DFT results

Crystal & Space group & Case & Functional & Volume [Å³/atom] \\
\hline
yavapaiite-type BaTi(PO4)2 & - & - & DFT-r2SCAN & 13.9 \\
Cu3AsSeS3 & R3m, #160 & - & HSE12 & 19.1 \\
BeMnS2 & I-42d, #122 & under 3 GPa & PET-OMat-S (machine-learned potential) & 17.2 \\
Sr5Cd3Sb3F7 & P4/nmm, #129 & - & r2SCAN+rVV10 & 20.9 \\
PmTeCl & P4/nmm, #129 & - & r2SCAN+rVV10 & 26.6 \\
LaPdCrO6 & P-31c, #163 & - & DFT-r2SCAN & 12.8 \\
La4IrNSe2 & P2/m, #10 & - & r2SCAN+rVV10 & 25.5 \\
Mg2SiTe4 & I-42m, #121 & - & DFT-PBEsol & 33.5 \\
HfZr2In & P4/mmm, #123 & - & SCAN & 21.6 \\
Mg2AgInSe4 & I-42m, #121 & - & DFT-r2SCAN & 27.2 \\
LaTi0.75Sc0.25O3 & Pnma, #62 & disordered solid solution & r2SCAN+U & 12.8 \\
SrTaIr2Al & I-4m2, #119 & - & DFT-r2SCAN & 20.1 \\